DFT results

Ti4Cr2Ge5 (space group Ibam) was studied in r2SCAN, where its magnetic moment per formula unit equals 0.00 μB.